DFT results

When NiK4Sb2S8 (space group P-1) is calculated with DFT-HSE06, the lowest zone-center optical phonon frequency (negative if imaginary) is 37.00 cm^-1.
We ran optPBE-vdW on SiCl3 (space group R-3) and found that its lowest zone-center optical phonon frequency (negative if imaginary) is 34.29 cm^-1.